Calculated properties

Q: What does PBEsol give for IrRhSn4 (P4/mmm, no. 123)?
A: The unit cell volume is 127.1 Å³ and the number of formula units Z is 1.

Q: What does r2SCAN give for CN6NbTi6 (P63/mmc, no. 194)?
A: The cell volume V is 272.7 Å³ and the number of formula units Z is 2.

Task: estimate the r2SCAN result for MoO8V2 (Cm, no. 8).
Answer: unit cell volume (22 atoms) 291.9 Å³

Q: What does r2SCAN give for O2Sc5 (C2/c, no. 15)?
A: The unit cell volume is 467.9 Å³, the number of atoms in the cell is 28 and the volume per atom is 16.71 Å³.

Q: What does Stillinger-Weber (force field) give for HgZnS2 (P3m1)?
A: The volume of the unit cell is 89.26 Å³ and the number of atoms in the cell is 4.

Task: estimate the r2SCAN+rVV10 result for Au2BiInO4 (C2/c, no. 15).
Answer: unit-cell volume (32 atoms) 519.4 Å³ and volume per atom 16.23 Å³

Task: estimate the r2SCAN+rVV10 result for Ag4Sn3Se8 (P4132).
Answer: conventional cell volume (60 atoms) 1402 Å³ and volume per atom 23.36 Å³

Task: estimate the vdW-DF2 result for SSb2SeTe (P21/m, no. 11).
Answer: unit-cell volume 335.7 Å³ and number of atoms in the cell 10

Task: estimate the r2SCAN+U result for FeMg3O12Si4 (Pm, no. 6).
Answer: volume of the conventional unit cell 164.2 Å³, number of atoms in the cell 20 and volume per atom 8.210 Å³

Task: estimate the r2SCAN+rVV10 result for CaCd3S4 (Pmn21, no. 31).
Answer: conventional cell volume 421.3 Å³ and number of formula units Z 2

Task: estimate the LDA result for Ga4N2PSb (P-4m2, no. 115).
Answer: unit cell volume 134.2 Å³ and number of formula units Z 1

Task: estimate the r2SCAN+rVV10 result for SbScSe2Te (R3m, no. 160).
Answer: unit cell volume (hexagonal axes, 15 atoms) 409.9 Å³

Task: estimate the r2SCAN result for RbTiF4 (Imma).
Answer: unit cell volume 855.4 Å³, number of formula units Z 8 and volume per atom 17.82 Å³

Task: estimate the HSE06 result for B6Mo2Sc (P6/mmm, no. 191).
Answer: unit-cell volume 159.3 Å³ and number of atoms in the cell 18

Q: What does r2SCAN+rVV10 give for Ni4Si4Y3 (Immm, no. 71)?
A: The unit cell volume (Z = 2) is 346.6 Å³.

Task: estimate the PET-OMAD-S (machine-learned potential) result for MgLiCuSnSe4 (I-4).
Answer: volume of the unit cell (16 atoms) 387.6 Å³ and volume per atom 24.22 Å³